Within r2SCAN, MgNi2Sn2 [Pmmn] is found to have a shear modulus of 53.9 GPa, a Young's modulus of 138 GPa, a Poisson ratio of 0.28, a density of 7.32 g/cm³, a hydrostatic bulk modulus of 102 GPa and a universal anisotropy index of 0.10. CsRb₂TeF [P4/mmm] was studied in r2SCAN, where its elastic constant C13 equals 8.06 GPa, its elastic constant C33 equals 43.43 GPa, its elastic constant C44 equals 8.26 GPa, its Poisson's ratio (Hill average) equals 0.252, its longitudinal speed of sound in a polycrystal equals 2.901 km/s and its transverse speed of sound in a polycrystal equals 1.669 km/s. Within r²SCAN+rVV10, PdCu6Ge [P-6m2] is found to have a volume of 12.3 Å³/atom. Within r²SCAN+rVV10, Cs₂AgCl₂F₂ [Cmce] is found to have an energy above hull of 8 meV/atom, a cohesive energy of 3.32 eV/atom and a density of 4.38 g/cm³. CsSmMnSe3 [Cmcm] (at 300 K) was studied in r²SCAN+rVV10, where its cubic forces at classical thermal displacements percent of harmonic equals 21, its four phonon percent of heat carrying phonons scattering equals 14 and its tunnelling percent of conductivity equals 5. BiZnO₂F [P4mm] was studied in r²SCAN shifted to the HSE06 gap with spin–orbit coupling, where its calculated onset above band gap equals 1.19 eV, its onset of direct absorption at 10 per μm equals 4.35 eV, its direct absorption at 589 nm equals 0.00 per μm and its efficiency of an ideal solar cell 0.5 μm thick by direct absorption equals 0.5 %. The Mössbauer hyperfine parameters of 99Ru in Zr₂RuCu [P4/mmm] was studied in r2SCAN, where its isomer shift against Ru metal (Ru) equals 0.15 mm/s, its quadrupole coupling (Ru) equals -0.09 mm/s, its field gradient Vzz (Ru) equals -1.16 ×10²¹ V/m² and its field gradient's asymmetry (Ru) equals 0.00. BiAuSeS [R3m] was studied in r²SCAN+rVV10, where its hole mass (in the ab plane) equals 1.1 m_e and its hole mass (along c) equals 0.44 m_e. Within PBEsol, rhombohedral barium titanium oxide [R3m] (+1.5% uniaxial strain along [11-20]) is found to have a lowest optical phonon at the zone centre (negative if imaginary) of 73.45 cm⁻¹. TaFePt2 [P4/mmm] was studied in r2SCAN, where its plasma frequency equals 3.47 eV, its rms Fermi velocity equals 3.37 ×10⁵ m/s, its resistivity times mean free path equals 14.4 ×10⁻¹⁶ Ω m², its lowest plasma frequency equals 2.78 eV, its highest plasma frequency equals 3.77 eV and its resistivity times mean free path along best axis equals 12.6 ×10⁻¹⁶ Ω m². Within r2SCAN, Hf₃TaGa₂ (110) [Fmm2] is found to have a surface energy of 2.21 J/m2. Within r2SCAN, zircon-type YAsO4 [I41/amd] is found to have an electronic permittivity of 3.34, an ionic permittivity of 6.01, a refractive index of 1.83, a birefringence of 0.116, a reflectance below the gap of 0.086 and an electronic polarisability of 8.22 Å³ per formula unit. BaCaZn [I4mm] was studied in PBEsol, where its elastic constant C13 equals 12.64 GPa, its elastic constant C33 equals 31.55 GPa, its elastic constant C44 equals 13.70 GPa, its Drude plasma energy (mean over directions) equals 3.599 eV, its Drude plasma energy (in the basal plane) equals 3.679 eV and its Drude plasma energy (along c) equals 3.434 eV. Within r2SCAN, YIr₃B [Pm3̄m] is found to have a states at the Fermi level per eV per atom of its element (Y 4d) of 0.032, a states at the Fermi level per eV per atom of its element (Ir 5d) of 0.74 and a states at the Fermi level per eV per atom of its element (B 2p) of 0.016. Within r2SCAN, Ba₂Ge₃ [Cmcm] is found to have a plasma frequency of 3.16 eV, a rms Fermi velocity of 4.44 ×10⁵ m/s, a resistivity times mean free path of 24.2 ×10⁻¹⁶ Ω m², a lowest plasma frequency of 1.23 eV, a highest plasma frequency of 4.76 eV and a resistivity times mean free path along best axis of 11.1 ×10⁻¹⁶ Ω m². Within r²SCAN with spin–orbit coupling, orthorhombic CuS [Cmcm] (remark: The undoped crystal's own electrons and holes change the coefficient by 10 μV/K or more up to 10²¹ per cm³ at 300 K, up to 10²¹ at 600 K and up to 10²¹ at 900 K, and the second set's often at heavier doping and lower temperature too. Those values hang on the overlap, and on giving electrons and holes the same relaxation time. r2SCAN can close a real gap. HSE06 gives these bands no gap) is found to have a undoped Seebeck coefficient (a, 300 K) of 8 μV/K, a undoped Seebeck coefficient (a, 600 K) of 16 μV/K, a undoped Seebeck coefficient (a, 900 K) of 24 μV/K, a undoped Seebeck coefficient (b, 300 K) of 8 μV/K, a undoped Seebeck coefficient (b, 600 K) of 16 μV/K and a undoped Seebeck coefficient (b, 900 K) of 23 μV/K. Ca₂Ir₃As₄ [P4mm] (+1.5% uniaxial strain along [001]) was studied in PET-MAD-S 1.6 (machine-learned potential), where its volume equals 19.2 Å³/atom. Within HSE06, CrV2O5 [Cc] is found to have a calculated band gap of 1.82 eV. Rb₂Na₂Sn₂Sb₂BrCl (112̄0) [P3̄m1] was studied in r²SCAN+rVV10, where its surface energy equals 0.48 J/m2. Dy₂NH₂ [P3̄m1] was studied in r²SCAN+rVV10, where its density equals 9.08 g/cm³, its energy above competing phases equals 9 meV/atom and its states at Fermi level equals 0.30 per eV per atom. Within r²SCAN with spin–orbit coupling, TaNiTe₅ [Cmcm] (remark: The undoped crystal's own electrons and holes change the coefficient by 10 μV/K or more up to 10²¹ per cm³ at 300 K, up to 10²¹ at 600 K and up to 10²¹ at 900 K, and the second set's often at heavier doping and lower temperature too. Those values, of which some even have their sign reversed, hang on the overlap, and on giving electrons and holes the same relaxation time. r2SCAN can close a real gap. HSE06 gives these bands no gap) is found to have a undoped Seebeck coefficient with scattering by density of states (300 K) of -1 μV/K, a undoped Seebeck coefficient with scattering by density of states (600 K) of -3 μV/K and a undoped Seebeck coefficient with scattering by density of states (900 K) of -8 μV/K. Within r2SCAN, Ca₂Ni₃CuSn₄ [P4̄m2] is found to have an electrons per atom (filled shells, Sn 5p) of 3.3 and a band centre from the Fermi level (filled shells, Sn 5p) of -2.94 eV. Within r2SCAN, CaRuSb₂Te₆ [Pmc2₁] is found to have a net magnetic moment of 0.00 μB/atom. Within HSE06, Ga2BP3 [P3m1] (+2.4% uniaxial strain along [0001], other dimensions held) is found to have a calculated smallest direct gap of 1.761 eV.